Simulation summary

tetragonal iron trialuminide (FeAl3) [P4_2/mnm] / r2SCAN / unit-cell volume: 243.8 Å³ / number of formula units Z: 4 / volume per atom: 15.24 Å³
La2Y2ScAl3O12 [P-4] / PBEsol / cell volume (Z = 1): 219.1 Å³ / volume per atom: 10.96 Å³
RbAcHf2O6 [Pmn21] / PBEsol / unit-cell volume: 843.6 Å³ / number of atoms in the cell: 60
Rb3Mn2VO8 [P-3m1] / PBE+U / unit cell volume: 226.8 Å³ / number of atoms in the cell: 14 / volume per atom: 16.20 Å³
Na3As-type sodium antimonide / CHGNet 0.3.0 (machine-learned potential) / cell volume (8 atoms): 242.9 Å³ / volume per atom: 30.36 Å³
tetragonal AuSn2 intermetallic [I4/mmm] / PET-OMat-S (machine-learned potential) / unit cell volume (Z = 2): 145.4 Å³
tetragonal Ti3RuCd2 intermetallic [P4/mmm] / MACE-MPA-0 (machine-learned potential) (remark: doubtful: it relaxed to a cell whose proportions differ from the given one's by over 8%) / cell volume (6 atoms): 105.3 Å³ / volume per atom: 17.55 Å³
rhombohedral yttrium indium oxide (YInO3) [R3c] / r2SCAN / unit cell volume (hexagonal axes): 408.0 Å³ / number of atoms in the cell: 30 / volume per atom: 13.60 Å³
orthorhombic gadolinium aluminum oxide (Gd3AlO6) [Cmc2_1] / r2SCAN / volume of the unit cell: 544.8 Å³ / number of atoms in the cell: 40
B6O [R-3m] / r2SCAN+rVV10 / conventional cell volume (hexagonal axes, 42 atoms): 306.2 Å³ / volume per atom: 7.290 Å³
tetragonal In3PAs2 [I-4m2] / SevenNet-l3i5 (machine-learned potential) / volume of the unit cell (12 atoms): 343.2 Å³
rhombohedral indium gallium aluminum phosphide (InGa2Al2P5) [R3m] / PBEsol / unit-cell volume (hexagonal axes): 637.7 Å³ / number of formula units Z: 3
monoclinic SnGeSi4N8 [Pm] / PBEsol / unit cell volume: 163.7 Å³ / number of formula units Z: 1 / volume per atom: 11.69 Å³
LuBr2 [Fm-3m] / PBE / volume of the conventional unit cell (Z = 4): 328.9 Å³
monoclinic tin silicide (SnSi3) [P2/m] / GFN1-xTB (tight binding) / unit cell volume: 192.3 Å³ / number of formula units Z: 2
trigonal rubidium sodium iridium bromide (Rb2NaIrBr6) [P-3m1] / PBEsol / unit cell volume: 328.4 Å³ / number of atoms in the cell: 10
Co4ZrTaSi4 [Cmmm] / HSE06 / unit cell volume: 253.8 Å³ / number of atoms in the cell: 20
InGa4As5 [R3m] / PET-OMat-S (machine-learned potential) / unit cell volume (hexagonal axes, 30 atoms): 749.5 Å³
Te3I4Br4 [C2/m] / optB86b-vdW / unit cell volume (22 atoms): 834.7 Å³
orthorhombic manganese osmium silicide (MnOsSi) [Pnma] / r2SCAN / unit cell volume: 170.8 Å³ / number of atoms in the cell: 12 / volume per atom: 14.23 Å³
cubic ordered Hf0.25Zr0.75P [Pm-3m] / r2SCAN-L / unit-cell volume (8 atoms): 146.7 Å³ / volume per atom: 18.33 Å³
trigonal calcium magnesium aluminum carbide (CaMgAl4C4) [P-3m1] / r2SCAN / unit cell volume (10 atoms): 121.7 Å³ / volume per atom: 12.17 Å³
monoclinic Al3Ga2AsSb4 [Cm] / PET-OMat-S (machine-learned potential) / unit cell volume: 576.1 Å³ / number of atoms in the cell: 20
monoclinic La4NiIr3 intermetallic [Pm] / r2SCAN / volume of the conventional unit cell (8 atoms): 236.0 Å³ / volume per atom: 29.49 Å³
Zr6CO2 [P-31m] / MACE-MPA-0 (machine-learned potential) / cell volume: 148.2 Å³ / number of atoms in the cell: 9
monoclinic zinc manganese gallium sulfide (ZnMnGa4S8) [C2] / r2SCAN / cell volume V (Z = 2): 598.9 Å³
trigonal molybdenum tungsten zirconium sulfide (MoWZr2S8) [P3m1] / HSE06+D3(BJ) / cell volume (12 atoms): 225.6 Å³
orthorhombic Ga6Y2As7N [Amm2] / r2SCAN / cell volume: 703.1 Å³ / number of formula units Z: 2 / volume per atom: 21.97 Å³
rhombohedral Ta3Mn2 intermetallic [R-3m] / PBEsol / conventional cell volume (hexagonal axes): 221.2 Å³ / number of formula units Z: 3 / volume per atom: 14.75 Å³
orthorhombic copper zinc germanium selenide (Cu2ZnGeSe4) [Aem2] / PET-MAD-S 1.6 (machine-learned potential) / cell volume V (32 atoms): 699.3 Å³
orthorhombic gold thallium indium sulfide (Au2TlInS4) [P222_1] / PET-MAD-S 1.6 (machine-learned potential) / unit-cell volume (Z = 2): 407.2 Å³ / volume per atom: 25.45 Å³
Te4O4SeS3 [Cm] / HSE06+D3 / unit-cell volume: 483.2 Å³ / number of formula units Z: 2